Calculated properties

r²SCAN run on Mg5Ga6 (No. 65) finished: CIE 1976 lightness = 83, a* value = 5, CIELAB yellow-blue coordinate b* = -3, chroma in the CIE L*a*b* colour space = 5
r²SCAN run on Ba2Ni2Al (No. 15) finished: CIE 1976 lightness = 78, a* value = 1, CIELAB yellow-blue coordinate b* = 2, chroma in the CIE L*a*b* colour space = 2